Simulation summary

crystal, space group, method, density of electronic states at ε_F [per eV per atom]
tetragonal Pd₅CuAg₂, I4/mmm, DFT-r2SCAN, 0.74
hexagonal UPtGa, P6̄2m, DFT-r2SCAN, 0.60
orthorhombic TiFeAl, Pnma, DFT-r2SCAN, 0.44
Zn4InSn, F-43m, DFT-r2SCAN, 0.39
monoclinic Au₅In₂Al, Cm, DFT-r2SCAN, 0.31
monoclinic Sr₃IrIn₃, C2/m, DFT-r2SCAN, 0.60
rhombohedral LaNiPdZn, R3m, DFT-r2SCAN, 0.49
rhombohedral Ti₁₃Co₈Al₉, R3m, DFT-r2SCAN, 0.31
LaY5Au4, P4/mmm, DFT-r2SCAN, 0.76
monoclinic Ca₄Pd₂Zn₃, C2/m, DFT-r2SCAN, 0.53
cubic Ni₃Zn, Pm3̄m, DFT-r2SCAN, 0.62
rhombohedral Nb₂V₃W, R3̄m, DFT-r2SCAN, 0.44
Sc3Zr2S8, C2/m, DFT-r2SCAN, 0.22
Ca3AgGa2, Cmmm, DFT-r2SCAN, 0.53
Ni7GaAs2Te2, I4/mmm, DFT-r2SCAN, 0.34
tetragonal La₂RuPt₃Al₄, P4̄m2, DFT-r2SCAN, 0.58
tetragonal Mn₃Rh₁₂Ir, P4/mmm, DFT-r2SCAN, 1.01
orthorhombic Y₅Au₂Te₂, Cmce, r2SCAN+rVV10, 0.66
hexagonal SrMgZn₂, P6₃/mmc, DFT-r2SCAN, 0.49
tetragonal GdRuSi, P4/nmm, DFT-r2SCAN, 0.48
monoclinic La₈Co₂C, C2/m, DFT-r2SCAN, 0.84
tetragonal MnCoZnGa, I4̄2m, DFT-r2SCAN, 0.35
PrAlSi2, P-3m1, DFT-r2SCAN, 0.26
hexagonal YPtAs, P6₃/mmc, DFT-r2SCAN, 0.23
tetragonal Sc₄TiRu₅, P4/mmm, DFT-r2SCAN, 0.63
tetragonal Ta₃VMn₂, P4/mmm, DFT-r2SCAN, 0.52
monoclinic VMn₆Ga₃, P2₁/m, DFT-r2SCAN, 0.52
orthorhombic ordered Hf₀.₅Zr₀.₅Ni, Amm2, DFT-r2SCAN, 0.50
monoclinic Li₃CuP₃, C2/m, DFT-r2SCAN, 0.18
orthorhombic Ta₃AlB₄, Pmmm, DFT-r2SCAN, 0.44
tetragonal Y₂Rh₃PdGa₄, P4̄m2, DFT-r2SCAN, 0.49
WO2, P42/mnm, r2SCAN+U, 0.051